First-principles data

- RuVO₅ (space group #74): r²SCAN+U net magnetic moment 0.00 μB/formula unit
- BeCoSbS2 (space group Pca21): r²SCAN+rVV10 net magnetic moment 0.00 μB/formula unit
- Be₂AlB₂ (space group #51): r²SCAN net magnetic moment 0.00 μB/formula unit
- Pb2TeBr2 (space group C2/m): HSEsol net magnetic moment 0.00 μB/formula unit
- Ba₄Cu₂Hg₂O₉ (space group #47): r²SCAN net magnetic moment 0.00 μB/formula unit
- C₅H₈Cl₃MnNO (space group #14): r²SCAN+rVV10 net magnetic moment 0.00 μB/formula unit
- Ba₄Ta₂O₉ (space group #150): r²SCAN net magnetic moment 0.00 μB/formula unit
- Pb₅Hf₄ZrO₁₅ (space group #161): r²SCANh net magnetic moment 0.00 μB/formula unit
- LaV(PO4)2 (space group C2): r²SCAN+U net magnetic moment 0.00 μB/formula unit
- CoNiCl₆ (space group #160): BEEF-vdW (remark: another spin order may be lower) net magnetic moment 1.00 μB/formula unit
- PbLu2Se4 (space group I-4m2): r²SCAN+rVV10 net magnetic moment 0.00 μB/formula unit
- Pt₂Ni (space group #63): BLYP net magnetic moment 1.18 μB/formula unit
- RbNiI₃ (space group #194): PBEsol0 (remark: other calculations of this phase find no net moment) net magnetic moment 2.0 μB/formula unit
- Tl₄Ca₈FeTiTa₁₀O₃₉ (space group #1): r²SCAN (remark: the magnetic order is undecided) net magnetic moment 4.00 μB/formula unit
- Os₄GeSi₇ (space group #9): r²SCAN net magnetic moment 0.00 μB/formula unit
- indium(II) selenide (InSe) (space group #58): r²SCAN net magnetic moment 0.00 μB/formula unit